Task: estimate the MACE-MPA-0 (machine-learned potential) result for GaPd7 (Fm-3m).
Answer: unit-cell volume (Z = 4) 492.7 Å³

Task: estimate the GGA-PBE result for B4Ce3Co11 (P6/mmm).
Answer: cell volume V 215.1 Å³ and number of atoms in the cell 18

Task: estimate the PET-OMat-S+D3(BJ) (machine-learned potential) result for C7H6Cl4N2O2 (Cc).
Answer: cell volume V 1109 Å³, number of atoms in the cell 84 and volume per atom 13.20 Å³

Q: What does HSE06 hybrid DFT give for Al4PSb3 (I-42m)?
A: The unit cell volume is 429.0 Å³ and the number of formula units Z is 2.